Calculated properties

Au(001)/InP(001) contact with Pt substituted for Au at the interface, 1.43×10¹⁴ per cm² by HSE06 hybrid DFT (remark: an idealized interface; the same calculation in r2SCAN failed its lab check on Si and Ge) → E(Au site, 1st atomic layer of Au) − E(main interface site) 0.00 eV, energy change on moving the impurity from the main interface site to a substitutional site in the gold interior 0.31 eV
C substituting for As at the As-terminated ErAs(001)/GaAs(001) interface, 1.56×10¹⁴ per cm² by HSE06 hybrid DFT (remark: an idealized interface; the same calculation in r2SCAN failed its lab check on Si and Ge) → ΔE (substituting for As in bulk GaAs, relative to the main interface site) 0.27 eV, site energy for As-site substitution in the third atomic plane of GaAs (referenced to the main interfacial site) 0.00 eV, ΔE (substituting for As in bulk ErAs, relative to the main interface site) 1.01 eV
Sn in place of Ga at the interface of Au(001) on β-Ga2O3(100), 2.83×10¹⁴ per cm² by r2SCAN meta-GGA (remark: a lone dopant may differ; an idealized interface; this method failed its lab check on Si and Ge) → E_bulk − E_interface for a substitutional dopant on the Ga site of β-Ga₂O₃, with E_interface taken at the main interface site 1.57 eV, energy relative to the main interface site for substitution of Ga in the 6th atomic layer of β-Ga₂O₃ 1.50 eV, substitutional site energy on the Ga site in the fourth atomic layer of β-Ga₂O₃, relative to the main interface site 2.21 eV, energy of the dopant on an Ga site in the first atomic layer of beta-Ga₂O₃, measured from the main interface site 0.00 eV
Si→Bi substitution at the PtSi(001)/Si(001) junction interface, 0.84×10¹⁴ per cm² by r2SCAN meta-GGA (remark: an idealized interface; this method failed its lab check) → energy change on moving the impurity from the main interface site to a substitutional site in the silicon interior 1.38 eV, relative energy (Si site in the 7th atomic layer of Si vs. main interface site) 1.16 eV, energy for Si-site substitution in the third atomic layer of Si with respect to the main interfacial site 0.56 eV, E(Si site, 1st atomic layer of Si) − E(main interface site) 0.00 eV, ΔE (substituting for Si in bulk PtSi, relative to the main interface site) 2.18 eV
C49-TiSi₂(010)/Si₀.₅Ge₀.₅(001) contact with Y replacing Ti at the interface, 1.62×10¹⁴ per cm² by HSE06 hybrid DFT (remark: an idealized interface; the same calculation in r2SCAN failed its lab check) → relative energy of a dopant substituting for Ti in the 2nd atomic layer of C49-TiSi₂ (main interface site = 0) -0.01 eV, energy cost of moving the impurity from the main interface site to a substitutional Ti site in the bulk of C49-TiSi₂ 1.44 eV
substitutional S impurity (Ge or Si site) at the Si₀.₅Ge₀.₅-on-Si(111) interface, 1.95×10¹⁴ per cm² by r2SCAN meta-GGA (remark: the alloy is an ordered stand-in) → ΔE (substituting for Ge in bulk Si₀.₅Ge₀.₅, relative to the main interface site) 0.18 eV